orthorhombic NaCuO (Cmcm) was studied in rev-vdW-DF2, where its volume of the unit cell equals 202.4 Å³ and its number of formula units Z equals 4.
SnGeS2 (Cm) was studied in r²SCAN (remark: doubtful: it relaxed to a cell whose proportions differ from the given one's by over 8%), where its volume of the unit cell equals 187.2 Å³, its number of formula units Z equals 2 and its volume per atom equals 23.40 Å³.
rhombohedral La₂NiTe (R3̄m) was studied in r2SCAN+rVV10, where its volume of the unit cell (hexagonal axes, Z = 3) equals 353.2 Å³ and its volume per atom equals 29.43 Å³.
trigonal HfSnTe₄ (P3m1) was studied in vdW-DF3-opt1, where its volume of the unit cell equals 186.9 Å³ and its number of atoms in the cell equals 6.
Within LDA, TiMo2Si6 (C222) is found to have a volume of the unit cell of 237.8 Å³ and a number of atoms in the cell of 18.
Within PBEsol, Nb8Pd (Fmmm) is found to have a volume of the unit cell of 618.0 Å³ and a number of atoms in the cell of 36.
Within PBEsol, tetragonal titanium monoarsenide (P4/nmm) is found to have a volume of the unit cell (Z = 2) of 65.84 Å³ and a volume per atom of 16.46 Å³.
Within r²SCAN, Y2NiIr (P21/m) is found to have a volume of the unit cell of 166.7 Å³ and a number of atoms in the cell of 8.